Simulation summary

Cr₂GeO₄F₂ in Pnma by r2SCAN+U → net spin moment 0.00 μ_B/atom
MnNi₂Pt₃ in Cmmm by r²SCAN → net spin moment 0.40 μ_B/atom
BaSrMnZn₂As₂O₂ in I4mm by BEEF-vdW → net spin moment 0.54 μ_B/atom
Fe5IrSi2 in P-4m2 by r²SCAN → net spin moment 1.46 μ_B/atom
TaSiN₃ in Pc by r²SCAN → net spin moment 0.00 μ_B/atom
Na3NdBr6 in R3 by r2SCAN+rVV10 (remark: 4f moments left out) → net spin moment 0.00 μ_B/atom
Fe2MnGa in Fm-3m by HSE (remark: in its own antiferromagnetic order) → net spin moment 0.00 μ_B/atom
MgTiCu₄In₂ in P4/mmm by r²SCAN → net spin moment 0.00 μ_B/atom